Calculated properties

With MACE-MPA-0 (machine-learned potential), we obtain for zincblende MgS a volume of the unit cell of 185.9 Å³ and a number of atoms in the cell of 8. With DFT-LDA, we obtain for NiCuAl4 (C2/m) a cell volume (12 atoms) of 159.3 Å³. Calculations on Ba2Mn3Ir (Ama2) with DFT (PBE) yield a unit cell volume of 578.2 Å³ and a number of formula units Z of 4. With DFT (PBE), we obtain for Ca6As3Br2Cl (P31m) a conventional cell volume (Z = 1) of 374.8 Å³. Calculations on CaN2Cl2 (C2/m) with r2SCAN+rVV10 yield a conventional cell volume of 254.1 Å³ and a number of formula units Z of 2. Calculations on PdGe (P2_13) with DFT-LDA yield a cell volume V of 120.6 Å³ and a number of formula units Z of 4. Calculations on Cs2PoI6 (I4/m) with BLYP+D3 (remark: doubtful) yield a cell volume V (18 atoms) of 906.5 Å³. Calculations on Rb4Ge(P2S6)2 (C2/c) with r2SCAN meta-GGA yield a cell volume (Z = 4) of 2392 Å³ and a volume per atom of 28.48 Å³. With r2SCAN meta-GGA, we obtain for Cu7O3 (Cmce) a conventional cell volume of 1982 Å³ and a number of atoms in the cell of 160. Calculations on TiBr2 (P6_3/mmc) with r2SCAN+D4 yield a cell volume of 145.7 Å³, a number of formula units Z of 2 and a volume per atom of 24.28 Å³. Calculations on Pd5Pt2In2 (C2/m) with r2SCAN meta-GGA yield a cell volume (Z = 2) of 288.2 Å³. Calculations on Ti5FeSn2O (Cm) with SevenNet-0 (machine-learned potential) yield a unit-cell volume (18 atoms) of 281.9 Å³. Calculations on Ga7TcSi8O28 (P1) with r2SCAN meta-GGA yield a unit cell volume (44 atoms) of 480.5 Å³. Calculations on KScNb2O6 (P4/mmm) with DFT (PBEsol) yield a conventional cell volume of 124.5 Å³ and a number of formula units Z of 1. With r2SCAN+rVV10, we obtain for NaPu3Br8 (R-3m) a unit-cell volume (hexagonal axes, Z = 3) of 1205 Å³. With PET-OMat-S (machine-learned potential), we obtain for TaAl5C4Si2 (P-3m1) a cell volume (Z = 1) of 146.6 Å³ and a volume per atom of 12.22 Å³. Calculations on RbGaThBr6 (P-31c) with r2SCAN+rVV10 yield a volume of the unit cell (Z = 2) of 711.9 Å³. Calculations on Au3Bi (Pmmn) with PET-OMat-S (machine-learned potential) yield a unit cell volume (Z = 2) of 171.4 Å³. With r2SCAN meta-GGA, we obtain for B5N2PAs2 (R3m) a cell volume (hexagonal axes, Z = 3) of 305.6 Å³ and a volume per atom of 10.19 Å³. Calculations on Y2CuGe (Amm2) with r2SCAN+rVV10 yield a volume of the conventional unit cell of 178.7 Å³ and a number of formula units Z of 2. Calculations on C3H5NSe2 (P-1) with rVV10 yield a unit cell volume of 281.6 Å³ and a number of atoms in the cell of 22. Calculations on Cu2Ni (Cmcm) with PET-OMat-S (machine-learned potential) yield a unit cell volume of 136.8 Å³, a number of formula units Z of 4 and a volume per atom of 11.40 Å³. Calculations on Pd4Ag3Au2 (C2/m) with r2SCAN meta-GGA yield a conventional cell volume of 291.6 Å³, a number of atoms in the cell of 18 and a volume per atom of 16.20 Å³. Calculations on CoPd5 (P-62m) with SevenNet-0 (machine-learned potential) yield a cell volume of 89.15 Å³ and a number of formula units Z of 1. With r2SCAN meta-GGA, we obtain for Rb2CuFe(CN)6 (I4/mmm) a unit cell volume of 547.5 Å³ and a number of atoms in the cell of 32. Calculations on SrLa2O4 (Cmcm) with r2SCAN meta-GGA yield a unit-cell volume (Z = 4) of 486.9 Å³. Calculations on BeCdZn2Te4 (R3m) with SevenNet-0 (machine-learned potential) yield a unit cell volume (hexagonal axes, 24 atoms) of 703.4 Å³. Calculations on MgZn3Se4 (Pm) with r2SCAN meta-GGA yield a unit cell volume of 189.0 Å³, a number of formula units Z of 1 and a volume per atom of 23.63 Å³. Calculations on rhombohedral Bi2Se3 (R-3m) with PBE+D3(BJ) yield a unit cell volume (hexagonal axes) of 421.4 Å³, a number of atoms in the cell of 15 and a volume per atom of 28.09 Å³. With PET-MAD-S 1.6 (machine-learned potential), we obtain for Heusler AuCuZn2 (Fm-3m) a conventional cell volume of 226.1 Å³ and a number of atoms in the cell of 16. With r2SCAN+rVV10, we obtain for C16H10O4 (P2_1/c) a unit cell volume of 576.0 Å³, a number of atoms in the cell of 60 and a volume per atom of 9.600 Å³. With DFT-LDA, we obtain for ScRuNiAl (F-43m) a cell volume V of 217.2 Å³ and a number of formula units Z of 4.